PET-OMAD-S (machine-learned potential) gives NaBiTi2O6 [R3] (-1.2% isotropic strain within the (0001) plane) a strain energy Es of 3.310 meV/atom and an average in-plane normal stress (+ tensile, − compressive) of -3.908 GPa. r2SCAN shifted to the HSE06 gap gives SmCu2O4 [C2/c] a refractive index in the long-wavelength limit of 2.59, a high-frequency dielectric constant of 6.72, a refractive index at 589 nm of 3.60, a long-wavelength birefringence of 0.617, a birefringence at 589 nm of 1.077 and a direct optical absorption onset E_onset at 1 μm⁻¹ of 1.89 eV. r2SCANh predicts that Hf4TiS5Se5 [P3m1] (+2% isotropic strain within the (0001) plane) has a theoretical band-gap energy of 0.94 eV. DFT (r2SCAN) predicts that BeSnAsP [I2_12_12_1] has a bulk modulus B0 of 73 GPa. LDA (VWN) predicts that Nb2WAl [P4/mmm] has a DOS within ~0.4 eV of EF of 0.767 states/eV per atom. HSE06+SOC gives the MgS/Zn0.625Cd0.375S0.625Se0.375 heterojunction on a (110) Zn0.875Mg0.125Se substrate an Ec(Zn0.625Cd0.375S0.625Se0.375) - Ec(MgS) of -0.970 eV, an Ev(MgS) - Ev(Zn0.625Cd0.375S0.625Se0.375) of -1.22 eV, a theoretical band gap of MgS of 4.47 eV and a theoretical band gap of Zn0.625Cd0.375S0.625Se0.375 of 2.28 eV. r2SCAN+rVV10 with HSE06 band edges predicts that a fluorite-type NiSi2(111) contact on hexagonal ZnO(0001)A (remark: this method failed a lab check: a barrier's change between two metals on one substrate) has a Schottky barrier Φn of -0.24 eV and a Schottky barrier Φp of 2.76 eV. DFT (r2SCAN) gives Ba2GdPaO6 [C2/m] a Gd quadrupolar coupling constant CQ (absolute value) of 138 MHz and a highest ν_NQR(Gd) of 70.3 MHz. PET-OMAD-S (machine-learned potential) predicts that Cs2PdTe2 [Immm] has an E_f of -0.81 eV atom⁻¹. r2SCAN+rVV10 with HSE06 band edges predicts that As_Te in CuGa2AsTe2 [I-4m2] has a trap level Et − Ev (0/-1) of 0.03 eV and a trap depth Ec − Et (0/-1) of 0.91 eV. DFT (r2SCAN) predicts that La2Pd3AlGe4 [P-4m2] has an unscreened plasma energy of the conduction electrons of 4.36 eV, a lowest unscreened intraband plasma energy over electric-field directions of 2.59 eV, a lowest plasmon frequency of 13.70 eV, an opaque-surface solar absorptance α_sol of 45 %, a visible light transmittance of a 10 nm film of 26 % and a hyperbolic bandwidth of 0.00 eV. As measured, Hf2Rh (Ti2Ni type, Fd-3m) has a band gap of 0 eV (a metal, no gap). optB88-vdW predicts that Hf2Rh [P-3m1] has a theoretical band-gap energy of 0.00 eV. DFT (r2SCAN) gives the S 2p core level of Cu4FeGe2S7 [C2] (reference: 2H-TaS2, in space group 194) a BE relative to the VBM of 162.24 eV, a binding energy shift ΔEB of 1.43 eV, an initial-state contribution to the core-level shift of 1.08 eV and a core-level shift due to final-state effects of 0.35 eV. DFT (r2SCAN) gives LaZnSn(0001) [P6_3/mmc] (terminated by La over Zn and, on the other side, terminated by Zn over Sn) a mean specific surface energy of 1.23 J m-2 and an isotropic part of the mean tensile surface stress of 0.4 N/m. DFT (r2SCAN) predicts that Tl2TcCl2F4 [C2/m] has a mean Tc spin moment together with the spin it induces in its surroundings of 3 μ_B. r2SCAN+U gives Sr2FeScO5 [Cmc2_1] a pressure coefficient of the band gap dE_g/dP of -7.8 meV/GPa, a theoretical ∂Eg/∂(ln V) of 0.84 eV, a theoretical rate of change of the minimum vertical gap with the natural logarithm of volume of 0.84 eV, a relative change in magnetic moment per unit volumetric strain, (dM/M)/(dV/V) of 0.04 and a bulk modulus (K) of 108 GPa. DFT (r2SCAN) gives C14 NbCo2 [P6_3/mmc] a resistivity–mean free path product along the worst axis of 13.0 ×10⁻¹⁶ Ω m² and a current spin polarization of 1 %. hybrid DFT (HSE06) gives C on N's site next to O on N's site in BN [F-43m] (remark: at or just beyond a band edge in HSE06) a trap level Et − Ev (0/-2) of 5.96 eV and a trap depth Ec − Et (0/-2) of -0.16 eV. HSE06+SOC predicts that Sr6N2Te3 [I4/mmm] has an intrinsic Seebeck coefficient along the a axis at 900 K of -390 μV K⁻¹ and an intrinsic Scc(900 K) of -159 μV K⁻¹. hybrid DFT (HSE06) predicts that MnCrSe4 [C2/m] has a theoretical band-gap energy of 0.00 eV. r2SCAN+U shifted to the HSE06 gap gives β-CrPO4 a refractive index for 589 nm light polarised parallel to the a-axis of 1.84, a refractive index for 589 nm light polarised parallel to the b-axis of 1.90 and a refractive index for 589 nm light polarised parallel to the c-axis of 1.90. DFT (r2SCAN) gives NiRuGe2 [Pmc2_1] a main component Vzz of the EFG tensor at Ni of 2.18 ×10²¹ V/m², an EFG asymmetry parameter η at the Ni site of 0.14, a Ni quadrupolar coupling constant CQ (absolute value) of 8.53 MHz, a highest ν_NQR(Ni) of 4.28 MHz, a main component Vzz of the EFG tensor at Ru of 7.08 ×10²¹ V/m² and an EFG asymmetry parameter η at the Ru site of 0.37. r2SCAN+SOC gives Cd4TeS3 [R3m] (remark: The undoped crystal's own electrons and holes change the coefficient by 10 μV/K or more up to 10¹⁹ per cm³ at 300 K, up to 10¹⁹ at 600 K and up to 10²⁰ at 900 K, and the second set's often at heavier doping and lower temperature too. Those values, of which some even have their sign reversed, hang on the gap, and on giving electrons and holes the same relaxation time. r2SCAN usually makes a gap too narrow. HSE06 gives these bands a gap of 0.37 eV) a σ/τ (undoped, 300 K) of 0.49 ×10¹⁸ per Ω m s, a σ/τ (undoped, 600 K) of 1.4 ×10¹⁸ per Ω m s and a σ/τ (undoped, 900 K) of 2.6 ×10¹⁸ per Ω m s. hybrid DFT (HSE06) predicts that Cs2Mo3O9(SeO3) [P6_3] has a theoretical direct band gap of 3.80 eV and a theoretical Eg^SOC of 3.75 eV. r2SCAN+rVV10 gives CdCl2 [R-3m] (T = 300 K) a κ-weighted median phonon group velocity for transport along the least conductive direction of 1.2 km/s and a median heat-carrier lifetime in the least thermally conductive direction of 28 ps. DFT (r2SCAN) gives Na2Nb2MoS6 [R32] an E_above_hull of 0.0 meV/atom, a cohesive energy of 4.83 eV atom⁻¹ and a theoretical density of 4.12 g cm⁻³. DFT (r2SCAN) predicts that Ca3Tm2UN6 [C2/m] has an average Ca Bader charge of 1.45 e, an average Tm Bader charge of 1.95 e, an average U Bader charge of 2.45 e and an average N Bader charge of -1.78 e. DFT (r2SCAN) gives Ta3Al [Cmcm] a density of states at the Fermi level of 0.40 per eV per atom. DFT (r2SCAN) gives SrCu2Ga [R-3m] a Tc (μ* = 0.10) of 0.81 K and a Tc (μ* = 0.16) of 0.18 K. DFT (r2SCAN) predicts that Co2AuAl3 [P4/mmm] has a C11 of 246 GPa, a C12 of 127 GPa, a C13 of 126 GPa, a C33 of 231 GPa, a C44 of 98.8 GPa and a C66 of 114 GPa. hybrid DFT (HSE06) predicts that the (Ca_Hf + Ca_Hf) complex in m-HfO2 (remark: the host may rearrange around Ca_Hf–Ca_Hf(-2)) has a trap level Et − Ev (-2/-4) of 2.06 eV and a trap depth Ec − Et (-2/-4) of 3.63 eV. r2SCAN+rVV10 shifted to the HSE06 gap predicts that C6H11Cl13N2Zn6 [C2] has a direct optical absorption onset E_onset at 1 μm⁻¹ of 5.60 eV, a theoretical E_onset − Eg of 0.38 eV, a direct optical absorption onset E_onset at 10 μm⁻¹ of 5.93 eV, an α at 589 nm (direct transitions only) of 0.00 per μm and a limiting efficiency of a 0.5-micrometre-thick solar cell based on the direct absorption spectrum of 0.0 %.